Simulation summary

DFT (r2SCAN) run on Y₆Ag₅Au (space group Cmmm, no. 65) finished: resistivity × MFP, worst axis = 15.8 ×10⁻¹⁶ Ω m²
DFT (r2SCAN) run on Y₃Rh₃Zn (space group Cmcm, no. 63) finished: resistivity × MFP, worst axis = 24.9 ×10⁻¹⁶ Ω m²
DFT (r2SCAN) run on CaPd₆Au₅ (space group Immm, no. 71) finished: resistivity × MFP, worst axis = 20.1 ×10⁻¹⁶ Ω m²
DFT (r2SCAN) run on Cu3Au2 (space group Immm) finished: resistivity × MFP, worst axis = 9.74 ×10⁻¹⁶ Ω m²
DFT (r2SCAN) run on Ag2InGa (space group R3m) finished: resistivity × MFP, worst axis = 11.5 ×10⁻¹⁶ Ω m²
DFT (r2SCAN) run on Ca2CoGa6 (space group P-3m1) finished: resistivity × MFP, worst axis = 21.2 ×10⁻¹⁶ Ω m²
DFT (r2SCAN) run on ScZr₂Ru₄Al (space group R3̄m, no. 166) finished: resistivity × MFP, worst axis = 15.5 ×10⁻¹⁶ Ω m²
DFT (r2SCAN) run on V₂Co₃Ga (space group Cmmm, no. 65) finished: resistivity × MFP, worst axis = 135 ×10⁻¹⁶ Ω m²
DFT (r2SCAN) run on Ca₂Ga₅Sn (space group Cmcm, no. 63) finished: resistivity × MFP, worst axis = 32.5 ×10⁻¹⁶ Ω m²
r2SCAN+rVV10 run on LaYAsSe (space group R3m, no. 160) finished: resistivity × MFP, worst axis = 20.3 ×10⁻¹⁶ Ω m²
DFT (r2SCAN) run on Ti₂V₃Si₄ (space group P2₁/c, no. 14) finished: resistivity × MFP, worst axis = 24.0 ×10⁻¹⁶ Ω m²
DFT (r2SCAN) run on YSc₂Fe₉ (space group R3̄m, no. 166) finished: resistivity × MFP, worst axis = 22.3 ×10⁻¹⁶ Ω m², spin polarization P of the electric current = 57 %
DFT (r2SCAN) run on Fe₂TiGe (space group P4/mmm, no. 123) finished: resistivity × MFP, worst axis = 14.8 ×10⁻¹⁶ Ω m², spin polarization P of the electric current = 43 %
DFT (r2SCAN) run on Mg₂Ni₃Ge (space group R3̄m, no. 166) finished: resistivity × MFP, worst axis = 25.4 ×10⁻¹⁶ Ω m²
DFT (r2SCAN) run on WRhP2 (space group P63/mmc) finished: resistivity × MFP, worst axis = 14.4 ×10⁻¹⁶ Ω m²
DFT (r2SCAN) run on Sc5Ru4Ir (space group P4/mmm) finished: resistivity × MFP, worst axis = 10.0 ×10⁻¹⁶ Ω m²
DFT (r2SCAN) run on Ca2La3Sn4 (space group P21/c) finished: resistivity × MFP, worst axis = 126 ×10⁻¹⁶ Ω m², spin polarization P of the electric current = 74 %
DFT (r2SCAN) run on MgPd₂In (space group P4/mmm, no. 123) finished: resistivity × MFP, worst axis = 9.45 ×10⁻¹⁶ Ω m²
DFT (r2SCAN) run on LaMg6Cu6 (space group Immm) finished: resistivity × MFP, worst axis = 16.2 ×10⁻¹⁶ Ω m²
DFT (r2SCAN) run on Ac₄Rh₃ (space group C2/m, no. 12) finished: resistivity × MFP, worst axis = 27.8 ×10⁻¹⁶ Ω m²
DFT (r2SCAN) run on SrIrCuGa (space group R3m, no. 160) finished: resistivity × MFP, worst axis = 39.9 ×10⁻¹⁶ Ω m²
DFT (r2SCAN) run on Y₃Mg₃PdCuGa (space group P6̄, no. 174) finished: resistivity × MFP, worst axis = 24.3 ×10⁻¹⁶ Ω m²
DFT (r2SCAN) run on Ca₃Rh₆As₅ (space group Pmmn, no. 59) finished: resistivity × MFP, worst axis = 52.1 ×10⁻¹⁶ Ω m²
DFT (r2SCAN) run on Ca3Ag2Zn4 (space group C2/m) finished: resistivity × MFP, worst axis = 27.6 ×10⁻¹⁶ Ω m²
DFT (r2SCAN) run on MgHfGa₆ (space group P4/mmm, no. 123) finished: resistivity × MFP, worst axis = 12.2 ×10⁻¹⁶ Ω m²
DFT (r2SCAN) run on Ba7PtAu4 (space group Cm) finished: resistivity × MFP, worst axis = 54.9 ×10⁻¹⁶ Ω m²
DFT (r2SCAN) run on Ta₆VW (space group I4/mmm, no. 139) finished: resistivity × MFP, worst axis = 9.80 ×10⁻¹⁶ Ω m²
DFT (r2SCAN) run on V₂FePt (space group P4/mmm, no. 123) finished: resistivity × MFP, worst axis = 10.2 ×10⁻¹⁶ Ω m², spin polarization P of the electric current = 15 %
DFT (r2SCAN) run on Ba₈AgAu₅ (space group I4̄, no. 82) finished: resistivity × MFP, worst axis = 31.1 ×10⁻¹⁶ Ω m²
r2SCAN+rVV10 run on Tl₂UZr₂Se₆ (space group C2/m, no. 12) finished: resistivity × MFP, worst axis = 251 ×10⁻¹⁶ Ω m², spin polarization P of the electric current = 60 %
DFT (r2SCAN) run on VMn₃Ir₄ (space group Pmmm, no. 47) finished: resistivity × MFP, worst axis = 63.3 ×10⁻¹⁶ Ω m²
DFT (r2SCAN) run on La₈CuAu₂ (space group C2/m, no. 12) finished: resistivity × MFP, worst axis = 26.7 ×10⁻¹⁶ Ω m²